Computed values

r²SCAN gives cubic La2O3 (Ia-3) (temperature: 600) a r2SCAN BTE lattice thermal conductivity along c at 600 K of 3.42 W m-1 K-1.